Computed values

r2SCAN+rVV10 run on InScS2 (R-3m, rhombohedral) finished: total spin moment = 0.00 μB/formula unit